Calculated properties

LaBi$_{3}$ (Cmcm) was studied in r2SCAN+rVV10, where its reflectance (450 nm) equals 57 %, its reflectance (550 nm) equals 61 %, its reflectance (633 nm) equals 67 % and its reflectance (650 nm) equals 69 %.
Ca$_{2}$Pd$_{3}$Ga$_{4}$Ge (P-4m2) was studied in r2SCAN, where its reflectance (450 nm) equals 54 %, its reflectance (550 nm) equals 63 %, its reflectance (633 nm) equals 64 % and its reflectance (650 nm) equals 65 %.
Within r2SCAN, Ti$_{2}$Ir$_{9}$Zn (P4/mmm) is found to have a reflectance (450 nm) of 66 %, a reflectance (550 nm) of 63 %, a reflectance (633 nm) of 59 % and a reflectance (650 nm) of 58 %.
Within r2SCAN, PdAu4Zn (C2/m) is found to have a reflectance (450 nm) of 50 %, a reflectance (550 nm) of 56 %, a reflectance (633 nm) of 64 % and a reflectance (650 nm) of 66 %.
Ta$_{4}$AuAlC$_{2}$ (P-6m2) was studied in r2SCAN, where its reflectance (450 nm) equals 42 %, its reflectance (550 nm) equals 52 %, its reflectance (633 nm) equals 58 % and its reflectance (650 nm) equals 57 %.
Within r2SCAN, CaZnGa (P-6m2) is found to have a reflectance (450 nm) of 45 %, a reflectance (550 nm) of 60 %, a reflectance (633 nm) of 73 % and a reflectance (650 nm) of 73 %.
Within r2SCAN, Nd$_{6}$Pd$_{13}$Zn$_{4}$ (Im-3m) is found to have a reflectance (450 nm) of 50 %, a reflectance (550 nm) of 49 %, a reflectance (633 nm) of 56 % and a reflectance (650 nm) of 58 %.
Sc$_{2}$Ir$_{5}$AlSi$_{2}$ (P4/mbm) was studied in r2SCAN, where its reflectance (450 nm) equals 42 %, its reflectance (550 nm) equals 52 %, its reflectance (633 nm) equals 57 % and its reflectance (650 nm) equals 58 %.
Mn$_{3}$Al$_{5}$ (I4/mmm) was studied in r2SCAN, where its reflectance (450 nm) equals 54 %, its reflectance (550 nm) equals 57 %, its reflectance (633 nm) equals 57 % and its reflectance (650 nm) equals 57 %.
Within r2SCAN, Ca$_{3}$Rh$_{8}$B$_{6}$ (Fmmm) is found to have a reflectance (450 nm) of 45 %, a reflectance (550 nm) of 47 %, a reflectance (633 nm) of 48 % and a reflectance (650 nm) of 48 %.
Within r2SCAN, Y$_{2}$Ru$_{2}$Si (C2/c) is found to have a reflectance (450 nm) of 53 %, a reflectance (550 nm) of 53 %, a reflectance (633 nm) of 52 % and a reflectance (650 nm) of 53 %.
Within r2SCAN, TiNiAu (I4mm) is found to have a reflectance (450 nm) of 61 %, a reflectance (550 nm) of 52 %, a reflectance (633 nm) of 49 % and a reflectance (650 nm) of 49 %.
Ag$_{2}$ZnGa$_{3}$ (Pmm2) was studied in r2SCAN, where its reflectance (450 nm) equals 81 %, its reflectance (550 nm) equals 83 %, its reflectance (633 nm) equals 83 % and its reflectance (650 nm) equals 83 %.
Within r2SCAN, Zr$_{2}$IrPdCu$_{2}$Al$_{2}$ (P-4m2) is found to have a reflectance (450 nm) of 43 %, a reflectance (550 nm) of 47 %, a reflectance (633 nm) of 40 % and a reflectance (650 nm) of 41 %.
Mo2PdPt3 (Pmm2) was studied in r2SCAN, where its reflectance (450 nm) equals 66 %, its reflectance (550 nm) equals 62 %, its reflectance (633 nm) equals 60 % and its reflectance (650 nm) equals 60 %.
Sc$_{2}$ZrAuN (P4/mmm) was studied in r2SCAN, where its reflectance (450 nm) equals 54 %, its reflectance (550 nm) equals 48 %, its reflectance (633 nm) equals 44 % and its reflectance (650 nm) equals 42 %.
Within r2SCAN+rVV10, La$_{4}$BiAsSe$_{2}$ (P2/m) is found to have a reflectance (450 nm) of 30 %, a reflectance (550 nm) of 30 %, a reflectance (633 nm) of 26 % and a reflectance (650 nm) of 25 %.
Within r2SCAN, RhPd$_{5}$Sn$_{2}$ (Pbam) is found to have a reflectance (450 nm) of 62 %, a reflectance (550 nm) of 64 %, a reflectance (633 nm) of 68 % and a reflectance (650 nm) of 68 %.
Within r2SCAN, Rh$_{6}$In$_{3}$Sn$_{2}$B$_{2}$ (P-62m) is found to have a reflectance (450 nm) of 46 %, a reflectance (550 nm) of 49 %, a reflectance (633 nm) of 51 % and a reflectance (650 nm) of 52 %.
Within r2SCAN, MgRh$_{2}$PdC (P4/mmm) is found to have a reflectance (450 nm) of 47 %, a reflectance (550 nm) of 57 %, a reflectance (633 nm) of 60 % and a reflectance (650 nm) of 61 %.
Within r2SCAN, Sc$_{8}$C$_{3}$OS$_{4}$ (R-3m) is found to have a reflectance (450 nm) of 33 %, a reflectance (550 nm) of 33 %, a reflectance (633 nm) of 28 % and a reflectance (650 nm) of 27 %.
Within r2SCAN, Ti$_{3}$PN (Cmcm) is found to have a reflectance (450 nm) of 49 %, a reflectance (550 nm) of 55 %, a reflectance (633 nm) of 58 % and a reflectance (650 nm) of 57 %.
rock-salt gadolinium arsenide was studied in r2SCAN+rVV10, where its reflectance (450 nm) equals 33 %, its reflectance (550 nm) equals 36 %, its reflectance (633 nm) equals 37 % and its reflectance (650 nm) equals 38 %.
Within r2SCAN, EuAuP (P6$_{3}$/mmc) is found to have a reflectance (450 nm) of 43 %, a reflectance (550 nm) of 43 %, a reflectance (633 nm) of 39 % and a reflectance (650 nm) of 39 %.